DFT results

[r²SCAN+SOC] Ag2CdS3SeSn (space group Cm, No. 8) (remark: The undoped crystal's own electrons and holes change the coefficient by 10 μV/K or more up to 10¹⁸ per cm³ at 600 K and up to 10¹⁹ at 900 K, and the second set's often at heavier doping and lower temperature too. Those values, of which some even have their sign reversed, hang on the gap, and on giving electrons and holes the same relaxation time. r2SCAN usually makes a gap too narrow. HSE06 gives these bands a gap of 1.14 eV): relaxation-time-normalized electrical conductivity of the undoped crystal at 300 K = 6.9e-05 ×10¹⁸ per Ω m s, relaxation-time-normalized electrical conductivity of the undoped crystal at 600 K = 0.032 ×10¹⁸ per Ω m s, relaxation-time-normalized electrical conductivity of the undoped crystal at 900 K = 0.32 ×10¹⁸ per Ω m s
[HSE06+SOC] GeTe4Zr (space group Cmc21, No. 36): intrinsic c-axis conductivity per unit relaxation time (σ_c/τ) at T = 300 K = 9.2e-06 ×10¹⁸ per Ω m s, intrinsic c-axis conductivity per unit relaxation time (σ_c/τ) at T = 600 K = 0.0098 ×10¹⁸ per Ω m s, intrinsic c-axis conductivity per unit relaxation time (σ_c/τ) at T = 900 K = 0.12 ×10¹⁸ per Ω m s
[r²SCAN+SOC] CoCuPtS4 (space group Imma, No. 74) (remark: The undoped crystal's own electrons and holes change the coefficient by 10 μV/K or more up to 10¹⁹ per cm³ at 600 K and up to 10²⁰ at 900 K, and the second set's often at heavier doping and lower temperature too. Those values, of which some even have their sign reversed, hang on the gap, and on giving electrons and holes the same relaxation time. r2SCAN usually makes a gap too narrow. HSE06 gives these bands a gap of 1.16 eV): relaxation-time-normalized electrical conductivity of the undoped crystal at 600 K = 0.024 ×10¹⁸ per Ω m s, relaxation-time-normalized electrical conductivity of the undoped crystal at 900 K = 0.42 ×10¹⁸ per Ω m s
[r²SCAN+SOC] Sb2TeSe2 (space group R3m) (remark: The undoped crystal's own electrons and holes change the coefficient by 10 μV/K or more up to 10¹⁹ per cm³ at 600 K and up to 10²⁰ at 900 K, and the second set's often at heavier doping and lower temperature too. Those values hang on the gap, and on giving electrons and holes the same relaxation time. r2SCAN usually makes a gap too narrow. HSE06 gives these bands a gap of 0.32 eV): intrinsic a-axis conductivity normalised by the relaxation time τ at 300 K = 0.019 ×10¹⁸ per Ω m s, intrinsic a-axis conductivity normalised by the relaxation time τ at 600 K = 0.51 ×10¹⁸ per Ω m s, intrinsic a-axis conductivity normalised by the relaxation time τ at 900 K = 2.2 ×10¹⁸ per Ω m s, intrinsic c-axis conductivity per unit relaxation time (σ_c/τ) at T = 300 K = 0.0094 ×10¹⁸ per Ω m s, intrinsic c-axis conductivity per unit relaxation time (σ_c/τ) at T = 600 K = 0.25 ×10¹⁸ per Ω m s, intrinsic c-axis conductivity per unit relaxation time (σ_c/τ) at T = 900 K = 1.0 ×10¹⁸ per Ω m s
[r²SCAN+SOC] Cu3K3P2 (space group R-3m, No. 166) (remark: The undoped crystal's own electrons and holes change the coefficient by 10 μV/K or more up to 10¹⁸ per cm³ at 900 K, and the second set's often at heavier doping and lower temperature too. Those values hang on the gap, and on giving electrons and holes the same relaxation time. r2SCAN usually makes a gap too narrow. HSE06 gives these bands a gap of 2.08 eV): intrinsic a-axis conductivity normalised by the relaxation time τ at 900 K = 0.0031 ×10¹⁸ per Ω m s, intrinsic c-axis conductivity per unit relaxation time (σ_c/τ) at T = 900 K = 0.0016 ×10¹⁸ per Ω m s
[r²SCAN+SOC] As4BeGe2Zn (space group I-4, No. 82) (remark: The undoped crystal's own electrons and holes change the coefficient by 10 μV/K or more up to 10¹⁸ per cm³ at 900 K, and the second set's often at heavier doping and lower temperature too. Those values hang on the gap, and on giving electrons and holes the same relaxation time. r2SCAN usually makes a gap too narrow. HSE06 gives these bands a gap of 1.20 eV): relaxation-time-normalized electrical conductivity of the undoped crystal at 600 K = 0.0016 ×10¹⁸ per Ω m s, relaxation-time-normalized electrical conductivity of the undoped crystal at 900 K = 0.048 ×10¹⁸ per Ω m s
[HSE06+SOC] orthorhombic inverse perovskite Ca3OSi (space group Pnma, No. 62): intrinsic c-axis conductivity per unit relaxation time (σ_c/τ) at T = 300 K = 8.7e-06 ×10¹⁸ per Ω m s, intrinsic c-axis conductivity per unit relaxation time (σ_c/τ) at T = 600 K = 0.013 ×10¹⁸ per Ω m s, intrinsic c-axis conductivity per unit relaxation time (σ_c/τ) at T = 900 K = 0.18 ×10¹⁸ per Ω m s
[HSE06+SOC] monoclinic barium bismuthate (space group C2/m, No. 12): relaxation-time-normalized electrical conductivity of the undoped crystal at 600 K = 0.038 ×10¹⁸ per Ω m s, relaxation-time-normalized electrical conductivity of the undoped crystal at 900 K = 0.44 ×10¹⁸ per Ω m s